First-principles data

When trigonal Be3Co in P3m1, No. 156 is calculated with DFT (r2SCAN), the mass per unit volume is 4.38 g/cm^3, the decomposition energy (negative if stable) is 43 meV per atom, the cohesive energy per atom is 4.21 eV per atom and the Fermi-level density of states is 0.38 per eV per atom.